First-principles data

| crystal | symmetry | method | energy above the ground-state hull [meV/atom] | cohesive energy per atom [eV atom⁻¹] | density of states at the Fermi energy [per eV per atom] | bare electronic specific heat coefficient γ [mJ/(mol K²)] | density [g/cc] | ΔH_f (incl. SOC) [eV atom⁻¹] |
|---|---|---|---|---|---|---|---|---|
| GdHfN2 | R-3m, #166 | r2SCAN meta-GGA | 0.0 | 6.89 | 0.24 | 2.24 | 11.47 | -1.901 |